Simulation summary

PtMoS4 (space group C2/m, no. 12) was studied in rev-vdW-DF2, where its formation enthalpy equals -0.5 eV/atom. K2Ti5Te8 (space group P2/m, no. 10) was studied in r²SCAN, where its formation enthalpy equals -0.9 eV/atom. Within SevenNet-l3i5 (machine-learned potential), Hf2ZrTiC2Si2 (space group P1, no. 1) (2:2 superlattice) is found to have a formation enthalpy of -0.8 eV/atom. Within r²SCAN, Pd12P5 (space group I4/m) is found to have a formation enthalpy of -0.4 eV/atom. Experimentally, GaTe (C2/m) has a formation enthalpy of -78 kJ/mol, or -0.40421 eV/atom (298 K, calorimetry). monoclinic GaTe (space group C2/m) was studied in r²SCAN, where its formation enthalpy equals -0.4 eV/atom. ErPdBi (space group F-43m) was studied in rev-vdW-DF2, where its formation enthalpy equals -0.9 eV/atom. Ba2AlF7 (space group C2/c, no. 15) was studied in r²SCAN, where its formation enthalpy equals -4.0 eV/atom. Hf3SiC (space group Pm-3m, no. 221) was studied in BEEF-vdW, where its formation enthalpy equals -0.4 eV/atom. RbKGa3 (space group I4/mmm, no. 139) was studied in r²SCAN, where its formation enthalpy equals -0.2 eV/atom. Within r2SCAN+rVV10, Zr3NiO (space group Cmcm, no. 63) is found to have a formation enthalpy of -1.4 eV/atom. Within r2SCAN+rVV10, LiAu3ZrTe4 (space group P-43m) is found to have a formation enthalpy of -0.5 eV/atom. Within r²SCAN, SrCu(SeO3)2 (space group C2/c, no. 15) is found to have a formation enthalpy of -1.4 eV/atom. Within HSE, MgCd8 (space group I4/mmm, no. 139) is found to have a formation enthalpy of 0.0 eV/atom. SrTiSb (space group I4/mmm, no. 139) was studied in GGA-PBEsol, where its formation enthalpy equals -0.6 eV/atom. Within GGA-PBEsol, FeCo4Ni2 (space group R3m, no. 160) is found to have a formation enthalpy of 0.0 eV/atom. Within r²SCAN, YPd2Ga5 (space group Immm) is found to have a formation enthalpy of -0.6 eV/atom. hexagonal Pd2Ge was studied in r²SCAN, where its formation enthalpy equals -0.5 eV/atom. RbTaF6 (space group Fm-3m) was studied in HSE, where its formation enthalpy equals -3.4 eV/atom. Within r²SCAN, Sn2C (space group P-3m1) is found to have a formation enthalpy of 0.1 eV/atom. Cu2GeSeS2 (space group Cmc2_1, no. 36) was studied in r²SCAN, where its formation enthalpy equals -0.4 eV/atom. Within r²SCAN, ScMgAu2Si2 (space group P-6m2, no. 187) is found to have a formation enthalpy of -0.6 eV/atom. CaCd2Sb2 (space group P-3m1, no. 164) was studied in r2SCAN+rVV10, where its formation enthalpy equals -0.6 eV/atom. Ti2Co2Pd (space group P4/mbm) was studied in r²SCAN, where its formation enthalpy equals -0.3 eV/atom. BiGaO2 (space group P-3, no. 147) was studied in r2SCAN+rVV10, where its formation enthalpy equals -1.5 eV/atom.